First-principles data

## bixbyite diindium trioxide in No. 206, C(O)–F(O) center
r2SCAN results
remark: the host may rearrange around C_O–F_O(+5); C_O–F_O(+5) may not be converged
transition level ε(5+/3+) measured from the VBM: 1.02 eV

## melt-quenched amorphous Nb2O5, Ta(Nb), mean of the individual site values
r2SCAN results
remark: the same calculation in HSE06 failed its lab check; a learned potential made the glass
transition level ε(1+/0) measured from the VBM: 0.35 eV
transition level ε(0/1-) measured from the VBM: 3.15 eV
transition level ε(1-/2-) measured from the VBM: 3.18 eV
transition level ε(0/2-) measured from the VBM: 3.17 eV

## Ba2N2Zn in No. 139, Li(Zn)
DD-RSH-CAM results
transition level ε(0/1-) measured from the VBM: 0.81 eV
transition level ε(0/1-) measured down from the CBM: 0.85 eV

## LiSe2Tb in No. 166, Tb(i)
r²SCAN with HSE06 band edges results
remark: further charges may be stable; 4f levels left out
transition level ε(3+/2+) measured from the VBM: 2.17 eV
transition level ε(3+/2+) measured down from the CBM: 0.14 eV
transition level ε(2+/1+) measured from the VBM: 2.24 eV
transition level ε(2+/1+) measured down from the CBM: 0.06 eV
transition level ε(1+/0) measured from the VBM: 2.29 eV
transition level ε(1+/0) measured down from the CBM: 0.02 eV

## KGeH3 (germylpotassium) in No. 11, As(Ge)
DD-RSH-CAM results
transition level ε(1+/1-) measured from the VBM: 2.76 eV
transition level ε(1+/1-) measured down from the CBM: 1.36 eV

## Ca4LaO(BO3)3 in Cm, B vacancy, site 4b at 0.31 0.2 0.76
r²SCAN with HSE06 band edges results
remark: further charges may be stable
transition level ε(2+/1+) measured from the VBM: 0.62 eV
transition level ε(2+/1+) measured down from the CBM: 5.44 eV
transition level ε(1+/1-) measured from the VBM: 1.83 eV
transition level ε(1+/1-) measured down from the CBM: 4.23 eV
transition level ε(1-/3-) measured from the VBM: 2.69 eV
transition level ε(1-/3-) measured down from the CBM: 3.36 eV

## MgSe4Zn3 in No. 215, N(Se)
HSE06 results
remark: further charges may be stable
transition level ε(3+/1+) measured from the VBM: 0.05 eV
transition level ε(3+/1+) measured down from the CBM: 2.58 eV
transition level ε(1+/1-) measured from the VBM: 0.19 eV
transition level ε(1+/1-) measured down from the CBM: 2.44 eV

## Ba2OSe in No. 31, V(O)
r²SCAN+rVV10 with HSE06 band edges results
remark: further charges may be stable
transition level ε(2+/1+) measured from the VBM: 1.24 eV
transition level ε(2+/1+) measured down from the CBM: 1.66 eV
transition level ε(1+/0) measured from the VBM: 2.42 eV

## W2MoTe2Se4 in P-6m2, Se vacancy, site 2h at 1/3 2/3 0.25
r²SCAN+rVV10 with HSE06 band edges results
transition level ε(0/1-) measured from the VBM: 0.86 eV
transition level ε(0/1-) measured down from the CBM: 0.28 eV
transition level ε(1-/2-) measured from the VBM: 1.00 eV
transition level ε(1-/2-) measured down from the CBM: 0.15 eV

## 2H delafossite copper aluminum dioxide, Cr(Cu)
HSE06 results
transition level ε(1+/0) measured from the VBM: 1.24 eV
transition level ε(1+/0) measured down from the CBM: 2.25 eV
transition level ε(0/1-) measured from the VBM: 3.23 eV
transition level ε(0/1-) measured down from the CBM: 0.26 eV

## ScInTe3 in Cmc21, interstitial H
r²SCAN+rVV10 with HSE06 band edges results
transition level ε(1+/1-) measured from the VBM: 0.82 eV
transition level ε(1+/1-) measured down from the CBM: 0.34 eV

## diamond cubic elemental silicon in No. 227, B(Si)–V(Si) center
r2SCAN results
transition level ε(1+/0) measured from the VBM: 0.09 eV
transition level ε(0/1-) measured from the VBM: 0.51 eV

## TaON (tantalum oxide nitride) in No. 12, S(N), 4i Wyckoff site with reduced coordinates (0.05, 0, 0.86)
r²SCAN with HSE06 band edges results
remark: further charges may be stable
transition level ε(1+/0) measured from the VBM: 3.36 eV
transition level ε(1+/0) measured down from the CBM: 0.01 eV

## double perovskite Cl6Cs2ErNa, V(Cl)
r²SCAN+rVV10 with HSE06 band edges results
remark: 4f levels left out
transition level ε(1+/0) measured from the VBM: 4.92 eV
transition level ε(1+/0) measured down from the CBM: 1.79 eV
transition level ε(0/1-) measured from the VBM: 6.02 eV
transition level ε(0/1-) measured down from the CBM: 0.69 eV

## GaNbO6Sr2 in No. 87, F(O), 8h site at (0.22, 0.28, 0)
HSE06 results
remark: further charges may be stable
transition level ε(1+/0) measured from the VBM: 4.19 eV
transition level ε(1+/0) measured down from the CBM: 0.76 eV

## BiSb3Te6 in P21/m, Sb vacancy, site 2e at 0.58 0.25 0.64
r²SCAN+rVV10 with HSE06 band edges results
remark: further charges may be stable
transition level ε(1+/3-) measured from the VBM: 0.04 eV
transition level ε(1+/3-) measured down from the CBM: 0.57 eV

## S3SeSr4 in No. 12, V(Se)
r²SCAN+rVV10 with HSE06 band edges results
remark: further charges may be stable
transition level ε(2+/1+) measured from the VBM: 1.49 eV
transition level ε(2+/1+) measured down from the CBM: 1.79 eV
transition level ε(1+/0) measured from the VBM: 2.76 eV
transition level ε(1+/0) measured down from the CBM: 0.51 eV

## AgGaSeTe in No. 9, Si(Ga)
DD-RSH-CAM results
remark: further charges may be stable
transition level ε(1+/1-) measured from the VBM: 1.53 eV
transition level ε(1+/1-) measured down from the CBM: 0.11 eV

## AsMgPSn in No. 24, Li(Mg)
DD-RSH-CAM results
transition level ε(0/1-) measured from the VBM: 0.04 eV
transition level ε(0/1-) measured down from the CBM: 1.82 eV

## alpha-yttrium sulfofluoride in No. 129, S(F)
r²SCAN with HSE06 band edges results
remark: further charges may be stable
transition level ε(1+/1-) measured from the VBM: 0.97 eV
transition level ε(1+/1-) measured down from the CBM: 1.31 eV

## Mg2SeTe in No. 122, F(Se)
HSE06 results
transition level ε(1+/0) measured from the VBM: 2.46 eV
transition level ε(1+/0) measured down from the CBM: 0.81 eV
transition level ε(0/1-) measured from the VBM: 2.59 eV
transition level ε(0/1-) measured down from the CBM: 0.68 eV

## LiScO2 (lithium scandium oxide) in No. 141, Pr(Li)
HSE06 results
remark: 4f levels left out
transition level ε(1-/2-) measured from the VBM: 5.63 eV
transition level ε(1-/2-) measured down from the CBM: 0.13 eV

## AgPO3 (silver(I) metaphosphate) in No. 14, O(i)
HSE06 results
remark: further charges may be stable
transition level ε(0/1-) measured from the VBM: 0.51 eV
transition level ε(0/1-) measured down from the CBM: 3.31 eV
transition level ε(1-/2-) measured from the VBM: 1.67 eV
transition level ε(1-/2-) measured down from the CBM: 2.15 eV

## O8SnSr6 in No. 225, Sn(i)
DD-RSH-CAM results
remark: further charges may be stable
transition level ε(4+/3+) measured from the VBM: 2.53 eV
transition level ε(4+/3+) measured down from the CBM: 3.16 eV
transition level ε(3+/2+) measured from the VBM: 2.72 eV
transition level ε(3+/2+) measured down from the CBM: 2.97 eV
transition level ε(2+/0) measured from the VBM: 4.83 eV
transition level ε(2+/0) measured down from the CBM: 0.86 eV